r2SCAN gives Ag1 Cd2 Ga1 S4 (Pmn2₁, No. 31) a mean electron mass of 0.17 electron masses.

r2SCAN predicts that pyrite-type SiN₂ has a mean electron mass of 0.67 electron masses.

r2SCAN predicts that Ca1 Cl1 F2 H1 (P2₁/m, No. 11) has a mean electron mass of 1.00 electron masses.

r2SCAN gives KCN (Pmmn) a mean electron mass of 1.30 electron masses.

r2SCAN gives B2 Bi4 O9 (P2₁/c, No. 14) a mean electron mass of 0.99 electron masses.

r2SCAN+rVV10 predicts that C15H14BrN2O3V (Pc) has a mean electron mass of 31.00 electron masses.

PBEsol gives Ca1 Mg2 P2 (P3̄m1, No. 164) a mean electron mass of 0.39 electron masses.

r2SCAN predicts that Cu1 O3 Ta1 (R3̄, No. 148) has a mean electron mass of 2.30 electron masses.

LAK gives F12 Mn1 Sn1 Tl4 (R3̄m, No. 166) (at 6 GPa) a mean electron mass of 3.99 electron masses.

r2SCAN gives Ba1 Cu3 In1 S4 (Ama2, No. 40) a mean electron mass of 0.27 electron masses.

r2SCAN+rVV10 predicts that Li₂HPO₃·H₂O (P2₁/c, No. 14) has a mean electron mass of 1.90 electron masses.

r2SCAN+rVV10 predicts that K2NaGaBr4 (P2/m) has a mean electron mass of 0.65 electron masses.